[r²SCAN] Sc₂Ga₂Sn (P4/mbm, No. 127): unscreened free-carrier plasma energy ħω_p = 3.09 eV, smallest eigenvalue of the unscreened plasma frequency tensor = 3.00 eV, lowest plasmon energy = 14.51 eV, opaque-surface solar absorptance α_sol = 42 %, VLT (10 nm film) = 18 %, hyperbolic spectral bandwidth Δ(ħω) = 0.00 eV
[r²SCAN] Ag2Si2O5 (Pbcn): distance to the convex hull = 40 meV/atom, cohesive energy (E_coh) = 5.28 eV atom⁻¹, calculated density = 4.63 g/cm³
[r2SCAN+U+rVV10] AgCu₂CoF₈ (P1, No. 1): rigidity modulus = 29.9 GPa, Young's modulus = 78.2 GPa, ν = 0.31, calculated density = 5.26 g/cm³, inverse volume compressibility = 61.6 GPa, elastic anisotropy index Aᵁ = 1.2
[r²SCAN] Rb₂SrCu₃F₁₂ (C2/m, No. 12): transport spin polarization Pt = -62 %
[r²SCAN] GaAl₃N₄(210) slab (P4̄3m, No. 215), terminated by a half-occupied layer of Al, with a half-occupied layer of N, Al (out of GaAl) and 2 N beneath, from the bulk band edges: E_vac − E_VBM = 5.04 eV
[r²SCAN] Y₄Ir₃Au (P4/mmm, No. 123): net magnetic moment μ = 0.00 Bohr magnetons per atom
[r²SCAN] Zr₆NiSb₂ (P6̄2m, No. 189): plasma frequency = 3.09 eV, Fermi velocity vF (rms) = 3.22 ×10⁵ m/s, resistivity–mean free path product (ρλ) = 17.5 ×10⁻¹⁶ Ω m², minimum plasma frequency = 1.65 eV, max. plasma freq. = 4.83 eV, resistivity × MFP along the best axis = 7.37 ×10⁻¹⁶ Ω m²
[r2SCAN + spin-orbit coupling] Na₅ClF₄ (C2/m, No. 12): electronic band gap at the r2SCAN+SOC level = 5.26 eV
[r²SCAN] Na₂Mg₂FeH₈ (Pbam, No. 55): static εr = 9.6
[r²SCAN] Dy2Fe2Si2C (C2/m): dω_max/dP = 5.1 cm-1/GPa, Grüneisen constant of the highest-frequency vibration = 0.66, lowest mode gamma of vibrations at 50 cm-1 or higher = 0.66, K = 108 GPa
[r2SCAN+rVV10] Tl₂PtAs₄Se₈ (P1̄, No. 2): rigidity modulus = 9 GPa, Young's modulus = 23 GPa
[r2SCAN with HSE06 band edges] Y₄Hf₃O₁₂ (P1̄, No. 2), O vacancy, crystallographic site 2i, (x, y, z) = (0.33, 0.42, 0.53) (remark: further charges may be stable): ZPL energy for hole capture by the +1 charge state = 3.83 eV
[r2SCAN+rVV10] Td-NbIrTe₄: mean Bader atomic volume of iridium = 19.4 Å3, mean Bader atomic volume of niobium = 14.7 Å3, mean Bader atomic volume of tellurium = 31.4 Å3
[r²SCAN] UZrS₃ (Pnma, No. 62): number of 6d electrons per uranium atom in filled states = 2.3, number of 5f electrons per uranium atom in filled states = 3.1, EF-referenced center of mass of the occupied U 5f partial DOS = -0.81 eV, number of 4d electrons per zirconium atom in filled states = 2.8, number of 3p electrons per sulfur atom in filled states = 4.5, EF-referenced center of mass of the occupied S 3p partial DOS = -4.52 eV
[r2SCAN with HSE06 band edges] MgBeSn2P4 (I-4), O on P's site, in the growth that favours it most: formation energy (EF = Eg/2) = 2.94 eV
[r2SCAN+rVV10] C14H14B2N2O12Pt (P-1): formation energy from the elements = -0.68 eV atom⁻¹